Al₄Tb in Imma, (103) face / DFT (r2SCAN) / work function 4.19 eV
CaPt2Si2 in P4/nmm, (001) surface, ending in half a plane of Ca over Si / DFT (r2SCAN) / work function 2.08 eV
RuMnSi in P6̄2m, (303̄2) face / DFT (r2SCAN) / work function 4.37 eV
Co₂₀V₃B₆ in Fm3̄m, (100) face, B-terminated, with 2 V and 4 Co beneath / DFT (r2SCAN) / work function 4.22 eV
Ti4Cr3Mn5 in Amm2, (100) surface, ending in half a plane of Cr over Ti and 3 Mn / DFT (r2SCAN) / work function 3.31 eV
Al₃Mn₂ in P4₁32, (100) face, Al-terminated, with Mn beneath / DFT (r2SCAN) / work function 4.28 eV
Ag₄Sr₃Sb₄ in Immm, (011) face, SrAg-terminated, with Sb beneath / r2SCAN+rVV10 / work function 3.77 eV
Cu₃AsSeS₃ in Cm, (001) face, terminated by a half-occupied layer of SeS, with CuAs beneath / DFT (r2SCAN) / work function 5.68 eV
gamma′-tetranickel nitride, (100) face, terminated by 2 Ni, with Ni₂N beneath / DFT (r2SCAN) / work function 4.53 eV
Sn₂PtCa in Immm, (103) face / DFT (r2SCAN) / work function 3.84 eV
In₄PAs₂Sb in I4̄2m, (100) face, 12.3 Å thick film / hybrid DFT (HSE06) (remark: doubtful) / work function 4.57 eV
PtPdLa₂ in Amm2, (100) face, LaPt-terminated, with LaPd beneath / DFT (r2SCAN) / work function 2.96 eV